compound & space group & case & method & remark & result \\
\hline
tetragonal ZnIn₂SiN₄ & I4̄2m & - & MACE-MPA-0+D3(BJ) (machine-learned potential) & - & volume 12.7 Å³/atom \\
monoclinic Sr₅Ga₆O₁₄ & P2₁/c & O vacancy, Wyckoff position 4e (0.1, 0.18, 0.84), at the chemical potential limit most favorable to the defect & r²SCAN with HSE06 band edges & further charges may be stable & formation energy with Fermi level at valence band top (charge +2) -4.31 eV; formation energy with Fermi level at valence band top (charge +1) -1.01 eV; formation energy with Fermi level at valence band top (charge 0) 1.04 eV \\
monoclinic Rb₂ReBr₄F₂ & C2/m & - & r²SCAN+rVV10 & - & volume 27.9 Å³/atom \\
Sn3S2Se4 & P-3m1 & - & HSE06+D3 & - & volume 25.5 Å³/atom \\